DFT results

formula, symmetry, functional, result
Nb2V3Mo, R-3m, r2SCAN meta-GGA, field gradient Vzz (Nb) -1.07 ×10²¹ V/m²; field gradient's asymmetry (Nb) 0.00; quadrupole coupling size (Nb) 8.26 MHz; highest NQR line (Nb) 1.38 MHz; field gradient Vzz (V) 1.44 ×10²¹ V/m²; field gradient's asymmetry (V) 0.38
C₂₄H₁₀Cr₂F₄O₁₀P₂, "P1̄, No. 2", r2SCAN+rVV10, field gradient Vzz (Cr) 3.39 ×10²¹ V/m²; field gradient's asymmetry (Cr) 0.11; quadrupole coupling size (Cr) 12.3 MHz; highest NQR line (Cr) 6.16 MHz; field gradient Vzz (P) -8.90 ×10²¹ V/m²; field gradient's asymmetry (P) 0.37
AgSbSeTe, "Cm, No. 8", r2SCAN+rVV10, field gradient Vzz (Ag) -3.98 ×10²¹ V/m²; field gradient's asymmetry (Ag) 0.57; field gradient Vzz (Sb) -13.2 ×10²¹ V/m²; quadrupole coupling size (Sb) 173 MHz; highest NQR line (Sb) 51.8 MHz
CoIrRuV, "Pmmm, No. 47", r2SCAN meta-GGA, field gradient Vzz (V) -1.09 ×10²¹ V/m²; field gradient's asymmetry (V) 0.13; quadrupole coupling size (V) 1.37 MHz; highest NQR line (V) 0.294 MHz; field gradient's asymmetry (Co) 0.97
BeCa₂Ge₂O₇, "P4̄2₁m, No. 113", r2SCAN meta-GGA, field gradient Vzz (Ca) -2.84 ×10²¹ V/m²; field gradient's asymmetry (Ca) 0.12; quadrupole coupling size (Ca) 2.81 MHz; highest NQR line (Ca) 0.600 MHz; field gradient Vzz (Be) 0.056 ×10²¹ V/m²; field gradient's asymmetry (Be) 0.00
C6H18FeHgN4S5Sb2, P-1, r2SCAN+rVV10, field gradient Vzz (Fe) 20.0 ×10²¹ V/m²; field gradient's asymmetry (Fe) 0.41
C₈H₁₆Br₄S₂Te, "P2₁/c, No. 14", r2SCAN+rVV10, field gradient Vzz (Te) -8.45 ×10²¹ V/m²; field gradient's asymmetry (Te) 0.59; field gradient Vzz (S) -13.8 ×10²¹ V/m²; field gradient's asymmetry (S) 0.93; quadrupole coupling size (S) 23.2 MHz; highest NQR line (S) 13.1 MHz
AlF₆FrMg, "Imma, No. 74", r2SCAN meta-GGA, field gradient Vzz (Al) 1.57 ×10²¹ V/m²; field gradient's asymmetry (Al) 0.07; quadrupole coupling size (Al) 5.55 MHz; highest NQR line (Al) 1.66 MHz
Al₂Ba, "C2/m, No. 12", r2SCAN meta-GGA, field gradient Vzz (Ba) 9.33 ×10²¹ V/m²; field gradient's asymmetry (Ba) 0.07; quadrupole coupling size (Ba) 53.2 MHz; highest NQR line (Ba) 26.6 MHz
Be₅Zr, "P6/mmm, No. 191", r2SCAN meta-GGA, field gradient Vzz (Zr) 1.22 ×10²¹ V/m²; field gradient's asymmetry (Zr) 0.00; quadrupole coupling size (Zr) 5.20 MHz; highest NQR line (Zr) 1.56 MHz
C₂Cr₄GeIn, "P6̄m2, No. 187", r2SCAN meta-GGA, field gradient Vzz (In) -22.3 ×10²¹ V/m²; field gradient's asymmetry (In) 0.00; quadrupole coupling size (In) 417 MHz; highest NQR line (In) 69.5 MHz; field gradient Vzz (Ge) -18.8 ×10²¹ V/m²; field gradient's asymmetry (Ge) 0.00
Ca2ZnAl7, P-4m2, r2SCAN meta-GGA, field gradient Vzz (Ca) 0.96 ×10²¹ V/m²; field gradient's asymmetry (Ca) 0.13; quadrupole coupling size (Ca) 0.947 MHz; highest NQR line (Ca) 0.203 MHz; field gradient Vzz (Zn) -2.74 ×10²¹ V/m²; field gradient's asymmetry (Zn) 0.00
BiNiTe, P3m1, r2SCAN+rVV10, field gradient Vzz (Bi) 29.5 ×10²¹ V/m²; field gradient's asymmetry (Bi) 0.00; quadrupole coupling size (Bi) 301 MHz; highest NQR line (Bi) 50.1 MHz; field gradient Vzz (Ni) 0.69 ×10²¹ V/m²; field gradient's asymmetry (Ni) 0.00
iron(III) fluoride, "C2/m, No. 12", r2SCAN+U+rVV10, field gradient Vzz (Fe) 2.81 ×10²¹ V/m²; field gradient's asymmetry (Fe) 0.11
Br₄INaSn₂, "C2/m, No. 12", r2SCAN+rVV10, field gradient Vzz (I) -30.2 ×10²¹ V/m²; field gradient's asymmetry (I) 0.49; quadrupole coupling size (I) 502 MHz; highest NQR line (I) 144 MHz
F₄PbPd, "I4/mcm, No. 140", r2SCAN meta-GGA, field gradient Vzz (Pb) 8.84 ×10²¹ V/m²; field gradient's asymmetry (Pb) 0.00; field gradient Vzz (F) 12.8 ×10²¹ V/m²; field gradient's asymmetry (F) 0.45
F₆Na₂Se, "P3̄1m, No. 162", r2SCAN meta-GGA, field gradient Vzz (F) 13.9 ×10²¹ V/m²; field gradient's asymmetry (F) 0.14
Pd₄Ti₃Zn₂, "C2/m, No. 12", r2SCAN meta-GGA, field gradient Vzz (Zn) 0.79 ×10²¹ V/m²; field gradient's asymmetry (Zn) 0.82; quadrupole coupling size (Zn) 2.34 MHz; highest NQR line (Zn) 0.637 MHz
Au₂RhZr, "I4̄m2, No. 119", r2SCAN meta-GGA, field gradient Vzz (Zr) -2.09 ×10²¹ V/m²; field gradient's asymmetry (Zr) 0.00; quadrupole coupling size (Zr) 8.91 MHz; highest NQR line (Zr) 2.67 MHz
Rh₃Sb₄U₃, "I4̄3d, No. 220", r2SCAN meta-GGA, field gradient Vzz (Rh) 1.77 ×10²¹ V/m²; field gradient's asymmetry (Rh) 0.95; field gradient Vzz (Sb) -3.74 ×10²¹ V/m²; field gradient's asymmetry (Sb) 0.16; quadrupole coupling size (Sb) 49.1 MHz; highest NQR line (Sb) 14.6 MHz
FRbSe₂U, "P2₁/m, No. 11", r2SCAN+rVV10, field gradient Vzz (Rb) 1.53 ×10²¹ V/m²; field gradient's asymmetry (Rb) 0.36; quadrupole coupling size (Rb) 4.95 MHz; highest NQR line (Rb) 2.53 MHz; field gradient Vzz (F) 2.04 ×10²¹ V/m²; field gradient's asymmetry (F) 0.33
C12H24INaO6, R-3, r2SCAN+rVV10, field gradient Vzz (Na) 0.26 ×10²¹ V/m²; field gradient's asymmetry (Na) 0.00; quadrupole coupling size (Na) 0.654 MHz; highest NQR line (Na) 0.327 MHz; field gradient Vzz (O) -18.8 ×10²¹ V/m²; field gradient's asymmetry (O) 0.83
Ru₂Si₂Y, "I4/mmm, No. 139", r2SCAN meta-GGA, field gradient Vzz (Si) 2.32 ×10²¹ V/m²; field gradient's asymmetry (Si) 0.00
Au₃Sb₂, "Ibam, No. 72", r2SCAN meta-GGA, field gradient Vzz (Sb) -7.61 ×10²¹ V/m²; field gradient's asymmetry (Sb) 0.23; quadrupole coupling size (Sb) 99.9 MHz; highest NQR line (Sb) 29.7 MHz